Simulation summary

Formula	Symmetry	Functional	Remark	Net magnetic moment [μB/formula unit]
VPtSSe3	P3m1	DFT (PBE)	another spin order may be lower	1.27
alacránite (As$_8$S$_9$)	P2/c, no. 13	HSE06+D3	-	0.00
LiCu$_3$O$_2$	Ibam, no. 72	hybrid DFT (HSE06)	-	0.00
PuRu$_2$Si$_2$	I4/mmm, no. 139	DFT (r2SCAN)	other calculations of this phase find no net moment	5.39
TiNbTlC	P$\bar{6}$m2, no. 187	DFT (PBEsol)	-	0.00
Ni$_7$Pb	P$\bar{6}$m2, no. 187	GAM	another spin order may be lower	3.31
NiGe$_8$As$_7$Te$_{20}$	Cm, no. 8	r2SCAN+rVV10	-	0.00
Ni$_9$Pt	Cmmm, no. 65	DFT (r2SCAN)	-	7.2